* CuMnBr5 (C2/c): r2SCAN+U+rVV10 worst-axis resistivity scaling figure of merit ρ0 × λ 243 ×10⁻¹⁶ Ω m², current spin polarization 100 %
* Ti2ZrZn (P4mm): r2SCAN phonon-limited basal-plane resistivity at 300 K 51.39 μΩ-cm, phonon-limited resistivity along the c axis at 300 K 90.89 μΩ-cm, λ 0.806, electron MFP at 300 K 2.251 nm
* YTiSi2O7 (C2), at 600 K: r2SCAN+U κph 3.8 W/(m·K), monoisotopic lattice thermal conductivity 3.8 W/(m·K), lattice thermal conductivity κL for 100 nm grains 3.1 W/(m·K), thermal diffusivity α (lattice only) 1.2 mm²/s, constant-volume volumetric heat capacity ρc_v 3.07 MJ/(m³ K), mode-heat-capacity-weighted average anharmonic linewidth as a percentage of frequency 3.4
* Bi5Ga3Cl12 (R-3c): r2SCAN+rVV10 VB1–VB2 splitting 0.00 eV